Calculated properties

Cu2ScTe3 (C2/m, #12) by r2SCAN+rVV10 -> bulk modulus 44 GPa
MnNi3Ge2 (P63/mmc, #194) by r²SCAN -> bulk modulus 150 GPa
BaZn2PtAu (I4mm) by GGA-PBEsol -> bulk modulus 78 GPa
W10CuAg (Immm) by GGA-PBEsol -> bulk modulus 281 GPa
IrS4 (P21/m) by r2SCAN+rVV10 -> bulk modulus 42 GPa
CaS2 (calcium disulphide) (I4/mcm, #140) by PET-OMat-S (machine-learned potential) -> bulk modulus 53 GPa
Lu4Hf3O12 (P-1) by r²SCAN -> bulk modulus 185 GPa
MoRu2Ni (P4/mmm, #123) by GGA-PBEsol -> bulk modulus 304 GPa
LaY2Mg5 (I4/mmm, #139) by r²SCAN -> bulk modulus 40 GPa
InAlO3 (R-3, #148) by r²SCAN -> bulk modulus 210 GPa
Ti2W5 (C2/m) by PET-OMat-S (machine-learned potential) -> bulk modulus 222 GPa
Ga3AsTe3 (Pmn21, #31) by r2SCAN+rVV10 -> bulk modulus 41 GPa